DFT results

KBa2O6At (R-3) by DFT (r2SCAN) → lowest zone-center optical phonon frequency (negative if imaginary) 48.44 1/cm, average ε_∞ 3.510, n_∞ (orientational average) 1.873, extraordinary minus ordinary refractive index -0.003
RhAcSi3 (31-6) surface (C2/m, monoclinic) by DFT (r2SCAN) → E_surf 1.14 J m⁻²
NiCu2Ba (R3m, rhombohedral) by DFT (LDA) (remark: doubtful: it includes the strain energy of another functional's geometry) → formation energy per atom 0.02 eV per atom
CaAlBr6 (Fm-3m) by rSCAN (remark: doubtful: it includes the strain energy of another functional's geometry) → formation energy per atom -1.39 eV per atom
C6H9NO5S (P2_1, monoclinic) by r2SCAN+rVV10 → formation energy relative to the convex hull 155 meV per atom, cohesive energy (E_coh) 4.64 eV per atom, ρ_calc 1.74 g/cm³
SnZn5Nd2 (010) surface (Cmcm, orthorhombic), terminated by a half layer of Sn over 2 Nd and, on the other side, terminated by a half layer of Sn over Zn by DFT (r2SCAN) → averaged surface energy E_surf 1.15 J m⁻², average of the principal surface stresses (mean of both faces, tension positive) 0.8 N/m
ordered LaMg0.2Zn0.8 (P4/mmm, tetragonal) by DFT (r2SCAN) → magnetic moment per atom 0.00 μB per atom
Al5AgTi4 (P4/mmm, tetragonal), uniaxial strain ∥ [001]: +2.4% by AM05 → density of electronic states g(E) within roughly 0.2 eV on either side of the Fermi level 0.756 states/eV per atom
ordered Sn0.75Ge0.25O2 (Immm, orthorhombic), iodine in an interstitial position by a hydrogen-like model (on r2SCAN's band mass) (remark: a hydrogen-like estimate) → donor level below the CBM 0.02 eV
TiF4 (C2/c, monoclinic), calculated at 300 K by r2SCAN+rVV10 → v_median of heat carriers along the axis of largest κ 1.9 km/s, median lifetime of phonons carrying heat along the best-conducting direction 2.0 ps
CaSnP2O8 (C2/m, monoclinic) by DFT (r2SCAN) → strongest IR peak position 937 1/cm, absolute infrared intensity of the most intense band 2364 km/mol, total integrated IR intensity 8704 km/mol, highest polar longitudinal optical phonon frequency 1233 1/cm
TiN(001) on TaN(001) (rock salt structure) by r2SCAN+rVV10 → contact angle θ 98 degrees, equilibrium interfacial distance d_0 2.18 angstrom
CsZrSe2F (P21/m) by r2SCAN+rVV10 → formation energy relative to the convex hull 0.0 meV per atom, cohesive energy (E_coh) 4.87 eV per atom, ρ_calc 4.72 g/cm³
In2(C2O4)(SeO3)2·4H2O (P-1, triclinic) by r2SCAN+rVV10 shifted to the HSE06 gap → refractive index in the long-wavelength limit 1.71, ε_∞ 2.93, refractive index at 589 nm 1.73, optical anisotropy Δn in the long-wavelength limit 0.171, Δn(589 nm) 0.181, Abbe number V_d 45
EuNaP3O9 (P-1, triclinic) by DFT (r2SCAN) → formation energy relative to the convex hull 15 meV per atom, cohesive energy (E_coh) 5.38 eV per atom, ρ_calc 3.72 g/cm³
KLaS2 (R-3m), electrons by HSE06 + SOC → Seebeck coefficient S at room temperature and doping concentration 1e+18 cm⁻³ -546 uV/K, Seebeck coefficient S at room temperature and doping concentration 1e+19 cm⁻³ -349 uV/K, Seebeck coefficient S at room temperature and doping concentration 1e+20 cm⁻³ -163 uV/K, Seebeck coefficient S at room temperature and doping concentration 1e+21 cm⁻³ -45 uV/K
InCoSr2O5 (Cmc2_1, orthorhombic) by r2SCAN+U shifted to the HSE06 gap → refractive index in the long-wavelength limit 2.02, ε_∞ 4.07, refractive index at 589 nm 2.09, optical anisotropy Δn in the long-wavelength limit 0.008, Δn(589 nm) 0.016, Abbe number V_d 17
InGaAl4P2Bi4 (Cm, monoclinic) by PET-OMat-S (machine-learned potential) → lowest zone-center optical phonon frequency (negative if imaginary) 37.09 1/cm
ilmenite-type NbLiO3 (R-3, rhombohedral) by HSEsol → calculated bandgap energy 5.60 eV [expt.: NbLiO3 (trigonal, R3c): band gap = 4.2 eV (single crystal)]
W3MoCr2 (P4/mmm), (101) surface, 5.8 Å film by r2SCAN+rVV10 → density of electronic states g(E) within roughly 0.2 eV on either side of the Fermi level 0.823 states/eV per atom, spin polarization near the Fermi level 11.17 %, maximum spin magnetic moment on a single atom 3.470 Bohr magnetons
AlInCs2Se4 (C2, monoclinic) by hybrid DFT (HSE06) → calculated E_g^dir 3.33 eV, calculated energy gap including spin-orbit interaction 3.29 eV
SnHf3 (Pm-3m, cubic) by N12 → formation energy per atom -0.33 eV per atom
BiY6Sb3Se2 (C2/m, monoclinic) by r2SCAN+rVV10 → bulk modulus K 69 GPa
GaZn2AgSe4 (I-42m, tetragonal), conduction electrons by r2SCAN + SOC → Seebeck coefficient S at T = 600 K and doping concentration 1e+18 cm⁻³ -311 uV/K, Seebeck coefficient S at T = 600 K and doping concentration 1e+19 cm⁻³ -137 uV/K, Seebeck coefficient S at T = 600 K and doping concentration 1e+20 cm⁻³ -43 uV/K